Calculated properties

r2SCAN predicts that KSb4F13 (I-4, No. 82) has a bulk over shear modulus of 1.99, a longitudinal sound speed of 2.92 km/s, a transverse sound speed of 1.60 km/s, a mean sound speed of 1.79 km/s, a Debye temperature of 210 K and a minimum lattice thermal conductivity of 0.53 W/(m K).